compound  symmetry  system  theory  Seebeck coefficient with 10¹⁹ electrons per cm³ at 600 K, with scattering in proportion to the density of states [μV/K]  Seebeck coefficient with 10¹⁹ holes per cm³ at 600 K, with scattering in proportion to the density of states [μV/K]
ordered CdTe₀.₂S₀.₈  I-4, No. 82  temperature: 600, bands: hse06, doping: 19  Boltzmann transport with scattering in proportion to the density of states (r2SCAN's bands fitted to HSE06's, with spin-orbit coupling)  -114  346
Ag₂BeSiTe₄  I-4, No. 82  temperature: 600, bands: hse06, doping: 19  Boltzmann transport with scattering in proportion to the density of states (r2SCAN's bands fitted to HSE06's, with spin-orbit coupling)  -259  215